Calculated properties

Within r²SCAN+D3(BJ)-ATM, trigonal RbRhS2 in #164 is found to have a cell volume (Z = 1) of 84.38 Å³. Within r2SCAN, Sr2CuNpO6 in C2/m is found to have a unit cell volume of 275.8 Å³, a number of formula units Z of 2 and a volume per atom of 13.79 Å³. Within r²SCAN+rVV10, cubic Mn4GaSe8 in #216 is found to have a volume of the conventional unit cell of 1128 Å³ and a number of formula units Z of 4. orthorhombic indium sulphide (In2S3) in #60 was studied in MACE-MPA-0 (machine-learned potential), where its unit cell volume (Z = 4) equals 441.4 Å³ and its volume per atom equals 22.07 Å³. orthorhombic Mg5TeSe4 in #71 was studied in MACE-MPA-0 (machine-learned potential), where its cell volume (20 atoms) equals 439.5 Å³. tetragonal Al5P4As in #119 was studied in SevenNet-0 (machine-learned potential), where its cell volume (20 atoms) equals 425.9 Å³ and its volume per atom equals 21.30 Å³. Within PBEsol, hexagonal CsTaS3 in #186 is found to have a cell volume V of 270.4 Å³, a number of atoms in the cell of 10 and a volume per atom of 27.04 Å³. Ta3MoW2B6 in C2 was studied in PET-OMat-S (machine-learned potential), where its volume of the conventional unit cell equals 261.2 Å³, its number of formula units Z equals 2 and its volume per atom equals 10.88 Å³. LaPtCu in P63/mmc was studied in r2SCAN, where its conventional cell volume equals 129.2 Å³ and its number of formula units Z equals 2. Within PBE, cubic TiRuAl2 in #216 is found to have a unit cell volume (16 atoms) of 233.4 Å³. Within rigid-ion Morse (force field), tetragonal Sr2TiZrO6 in #87 is found to have a volume of the conventional unit cell of 262.0 Å³, a number of formula units Z of 2 and a volume per atom of 13.10 Å³. rhombohedral Co2Cr9S16 in #160 was studied in r2SCAN, where its unit cell volume (hexagonal axes, 81 atoms) equals 1455 Å³. Within PBEsol, NaScO2 in P63/mmc is found to have a conventional cell volume of 93.27 Å³ and a number of formula units Z of 2. Within r2SCAN, monoclinic BaCaZnSe3 in #11 is found to have a unit-cell volume (Z = 2) of 332.0 Å³. Within r2SCAN, rhombohedral Ca7BeNb8F48 in #160 is found to have a unit cell volume (hexagonal axes, 192 atoms) of 3604 Å³. Within PBE, orthorhombic Ti2Ni2SiGe in #31 is found to have a volume of the unit cell of 163.7 Å³ and a number of formula units Z of 2.